hybrid DFT (HSE06) run on InGa₃P₃As (#6), neutral P on the In site (P_In), supercell of 32 atoms finished: calculated gap between the highest occupied and lowest unoccupied levels = 0.855 eV
r2SCAN+SOC run on MnSiTe₃ (#148) finished: orbital contribution to the Mn magnetic moment with spins oriented along the a axis = 0.047 μ_B
r2SCAN+rVV10 with HSE06 band edges run on orthorhombic CaZrO₃ (010) on orthorhombic FeP₂ (101) finished: valence band offset of CaZrO₃ with respect to FeP₂ = -2.58 eV, conduction band offset of CaZrO₃ with respect to FeP₂ = 1.44 eV
r2SCAN+U run on Ca2Ni3O8 (C2/m), at 600 K finished: lattice thermal conductivity = 9.1 W/(m K), phonon thermal conductivity of the isotopically pure crystal = 9.2 W/(m K), κ_lat (grain size 100 nm) = 6.5 W/(m K), lattice contribution to the thermal diffusivity = 2.7 mm²/s, constant-volume heat capacity = 3.42 MJ/(m³ K), specific-heat-weighted anharmonic phonon linewidth in percent of frequency = 1.5